Compound	Symmetry	Theory	Result
half-Heusler VFeSb	-	r²SCAN	highest mode slope 7.6 cm-1/GPa; highest mode Gruneisen parameter 1.91; least Gruneisen parameter of modes from 50 cm-1 1.91; bulk modulus 62 GPa
Sc3Mn2RuGe3	Amm2, no. 38	r²SCAN	density 6.11 g/cm³